At the r2SCAN meta-GGA level, Ca2MgZn7 (P-4m2) shows a shear modulus μ of 19.1 GPa, a Young's modulus of 51.4 GPa, a negative ratio of transverse to axial strain of 0.35, a mass density of 4.83 g cm⁻³, a bulk modulus under hydrostatic loading of 55.4 GPa and a universal anisotropy index A^U of 1.8.
At the r2SCAN+U level, NiMn(PO4)2 (P21/m) shows a shear modulus μ of 64.7 GPa, a Young's modulus of 154 GPa, a negative ratio of transverse to axial strain of 0.19, a mass density of 3.95 g cm⁻³, a bulk modulus under hydrostatic loading of 82.4 GPa and a universal anisotropy index A^U of 0.17.